{"formula": "LaInSi2", "sg": "P-3m1", "case": "-3% biaxial strain in the (11-20) plane", "xc": "r2SCAN", "strain normal to the (11-20) plane [%]": 2.897}